DFT results

1. Y3C2 [R-3m, #166], +0.8% equibiaxial strain in (11-20): r²SCAN atomic volume 21.8 Å3/atom
2. Ba2SrAu6 [P6/mmm, #191]: r²SCAN G-modulus 17.7 GPa, Young's modulus (Y) 47.7 GPa, Poisson ratio 0.35, density 10.4 g/cm^3, K 46.6 GPa, elastic anisotropy index Aᵁ 0.68